DFT results

* RhZnF6 (space group #148): r2SCAN root mean square atomic displacement (Zn, ∥ c, 298 K) 0.096 Å, r.m.s. amplitude of thermal vibration of Zn transverse to the c-axis at T = 298 K 0.101 Å, root mean square atomic displacement (Rh, ∥ c, 298 K) 0.079 Å, r.m.s. amplitude of thermal vibration of Rh transverse to the c-axis at T = 298 K 0.083 Å, root mean square atomic displacement (F, ∥ c, 298 K) 0.120 Å, r.m.s. amplitude of thermal vibration of F transverse to the c-axis at T = 298 K 0.115 Å
* Zr3LaF15 (space group #160): r2SCAN (remark: without LO-TO splitting) ω_max(Γ) 649 cm-1
* Cu2PuSi2 (space group #139), (100)-oriented surface, slab thickness = 5.9 Å: LDA (remark: not the ground state) work function φ 4.25 eV
* PtTl2Br2Cl4 (space group #139): r²SCAN+rVV10 root mean square atomic displacement (Cl, ∥ c, 298 K) 0.176 Å, r.m.s. amplitude of thermal vibration of Cl transverse to the c-axis at T = 298 K 0.165 Å
* RuB2 (space group Pmmn), dilute Si solute: r2SCAN (remark: it replaces B; with a chemical potential of -0.09 eV for the replaced atom) solution energy relative to the elemental solute 1.55 eV
* Sn3Se5 (space group #11): r²SCAN+rVV10 formation energy per atom -0.44 eV atom⁻¹
* β-aluminum titanate, temperature: 300, carriers: holes, doping: 19: r2SCAN effective polar optical phonon energy 90 meV, P-wave modulus (AMSET input) 342 GPa
* GaCa3Sb3 (space group #62): HSE06 calculated energy gap 0.18 eV
* hexagonal AlPdY (space group #189), (10-10)-oriented surface, outermost layer Y, subsurface Pd: r2SCAN half the trace of the surface stress tensor (tensile positive) 0.9 N/m
* V2CoPt3 (space group Cmmm): r²SCAN + SOC V orbital magnetic moment (spin quantization axis along b) 0.007 Bohr magnetons, V orbital magnetic moment (spin quantization axis along a) 0.030 Bohr magnetons, Co orbital magnetic moment (spin quantization axis along a) 0.083 Bohr magnetons
* rhombohedral aluminum fluoride, point defect Fe_i: r²SCAN with HSE06 band edges (+3/+2) level relative to the valence band maximum 1.92 eV, (+3/+2) level's depth below the conduction band minimum 8.59 eV, (+2/+1) level relative to the valence band maximum 5.97 eV, (+2/+1) level's depth below the conduction band minimum 4.54 eV, (+1/−1) level relative to the valence band maximum 9.04 eV, (+1/−1) level's depth below the conduction band minimum 1.47 eV
* Au4TiY (space group #123): r2SCAN DOS at EF with SOC 0.39 per eV per atom